Computed values

1. trigonal potassium hexafluoropalladate(IV) [P-3m1, No. 164]: r2SCAN electrons per atom (filled shells, K 3p) 6.0, band centre from the valence band top (filled shells, K 3p) -10.17 eV, electrons per atom (filled shells, Pd 4d) 7.6, band centre from the valence band top (filled shells, Pd 4d) -3.29 eV, electrons per atom (filled shells, F 2p) 5.6, band centre from the valence band top (filled shells, F 2p) -2.45 eV
2. HfCuIn [P63mc]: r2SCAN electrons per atom (filled shells, Hf 5d) 3.1, band centre from the Fermi level (filled shells, Hf 5d) -2.12 eV, electrons per atom (filled shells, Cu 3d) 9.6, band centre from the Fermi level (filled shells, Cu 3d) -3.46 eV, electrons per atom (filled shells, In 5s) 1.2, band centre from the Fermi level (filled shells, In 5s) -6.31 eV
3. orthorhombic CuRbS4 [P2_12_12_1, No. 19]: r2SCAN electrons per atom (filled shells, Rb 4p) 6.0, band centre from the valence band top (filled shells, Rb 4p) -11.03 eV, electrons per atom (filled shells, Cu 3d) 9.7, band centre from the valence band top (filled shells, Cu 3d) -1.86 eV, electrons per atom (filled shells, S 3p) 4.4, band centre from the valence band top (filled shells, S 3p) -3.76 eV
4. RbTa3O6(SeO3)2 [P-3m1]: r2SCAN electrons per atom (filled shells, Rb 4p) 6.0, band centre from the valence band top (filled shells, Rb 4p) -8.29 eV, electrons per atom (filled shells, Ta 5d) 2.3, band centre from the valence band top (filled shells, Ta 5d) -3.77 eV, electrons per atom (filled shells, Se 4p) 2.1, band centre from the valence band top (filled shells, Se 4p) -4.73 eV
5. Ni2MnV3(PO4)6 [P1]: r2SCAN+U electrons per atom (filled shells, Ni 3d) 8.2, band centre from the valence band top (filled shells, Ni 3d) -4.53 eV, electrons per atom (filled shells, Mn 3d) 4.8, band centre from the valence band top (filled shells, Mn 3d) -4.56 eV, electrons per atom (filled shells, V 3d) 3.0, band centre from the valence band top (filled shells, V 3d) -3.84 eV
6. hexagonal In3Ir2Mg3Pd [P-62m, No. 189]: r2SCAN electrons per atom (filled shells, Ir 5d) 8.4, band centre from the Fermi level (filled shells, Ir 5d) -2.15 eV, electrons per atom (filled shells, Pd 4d) 9.4, band centre from the Fermi level (filled shells, Pd 4d) -3.46 eV, electrons per atom (filled shells, In 5s) 1.3, band centre from the Fermi level (filled shells, In 5s) -6.03 eV
7. PdSn5As4 [I4/mmm]: r2SCAN electrons per atom (filled shells, Pd 4d) 9.4, band centre from the Fermi level (filled shells, Pd 4d) -3.00 eV, electrons per atom (filled shells, Sn 5s) 1.5, band centre from the Fermi level (filled shells, Sn 5s) -6.81 eV, electrons per atom (filled shells, Sn 5p) 2.2, electrons per atom (filled shells, As 4s) 1.7
8. tetragonal Au3Cu4Pt [I4/mmm, No. 139]: r2SCAN electrons per atom (filled shells, Pt 5d) 9.3, band centre from the Fermi level (filled shells, Pt 5d) -2.99 eV, electrons per atom (filled shells, Cu 3d) 9.8, band centre from the Fermi level (filled shells, Cu 3d) -2.47 eV, electrons per atom (filled shells, Au 5d) 9.7, band centre from the Fermi level (filled shells, Au 5d) -4.89 eV